Compound; Space group; Functional; Result
InNbF8; Pbcn; r2SCAN+rVV10; "cell volume 555.2 Å³; number of formula units Z 4; volume per atom 13.88 Å³"
Sr3AsSb; Pmmn; PET-MAD-S 1.6+D3(BJ) (machine-learned potential); "cell volume 349.6 Å³; number of atoms in the cell 10"
HfMoCN; P3m1; PET-OMAD-S (machine-learned potential); "cell volume 43.87 Å³; number of formula units Z 1"
Cd3Zn2Se4Te; Cm; PET-MAD-S 1.6 (machine-learned potential); "cell volume (20 atoms) 548.0 Å³; volume per atom 27.40 Å³"
CsCl-type MgY; -; TPSS; "cell volume (Z = 1) 54.35 Å³; volume per atom 27.18 Å³"
HfZr3S4O4; Cmmm; DFT (LDA); cell volume (24 atoms) 393.7 Å³
Ga3In2As4Sb; Imm2; DFT-PBEsol; "cell volume 519.4 Å³; number of atoms in the cell 20"
CuNi2Sn; Fm-3m; PET-OMat-S (machine-learned potential); "cell volume 212.8 Å³; number of atoms in the cell 16"
Sr2Pd3CuBi4; P-4m2; DFT (r2SCAN); "cell volume 254.0 Å³; number of formula units Z 1; volume per atom 25.40 Å³"
MgZnGaAl3O8; R3m; DFT-PBEsol; "cell volume (hexagonal axes) 408.6 Å³; number of formula units Z 3"
ZrZn2In; P4/mmm; DFT (r2SCAN); cell volume (Z = 1) 72.40 Å³
Tl3Pb2NbS6; C2/m; r2SCAN+rVV10; "cell volume 607.4 Å³; number of formula units Z 2; volume per atom 25.31 Å³"
YAg2Zn2; I4/mmm; SevenNet-l3i5 (machine-learned potential); "cell volume (10 atoms) 199.3 Å³; volume per atom 19.93 Å³"
Rb2Al3; I4/mmm; hybrid DFT (HSE06); cell volume (Z = 4) 650.8 Å³
CaAg5; F-43m; DFT (r2SCAN); "cell volume 477.8 Å³; number of atoms in the cell 24"
In3GaAsPSb2; Cm; HISS; cell volume (16 atoms) 459.8 Å³
Li3Ba; P-3m1; DFT (r2SCAN); cell volume (Z = 3) 405.6 Å³
PtPdTe4; P-3m1; PET-OMat-S (machine-learned potential); cell volume (6 atoms) 154.5 Å³
Lu7U2N10; R-3m; DFT (r2SCAN); "cell volume (hexagonal axes) 774.6 Å³; number of atoms in the cell 57"
Pb2SnS2Te; P3m1; r2SCAN+SOC; "cell volume 170.3 Å³; number of atoms in the cell 6; volume per atom 28.38 Å³"
K2SeF6; P-3m1; DFT (r2SCAN); "cell volume 134.3 Å³; number of formula units Z 1; volume per atom 14.92 Å³"
ZrTiH4; C2/m; DFT-PBE; "cell volume 99.04 Å³; number of atoms in the cell 12; volume per atom 8.253 Å³"
Al3B3N5Sb; Amm2; DFT (LDA); cell volume (Z = 2) 291.0 Å³
chalcopyrite CdSiAs2; I-42d; DFT (r2SCAN); "cell volume 383.5 Å³; number of atoms in the cell 16; volume per atom 23.97 Å³"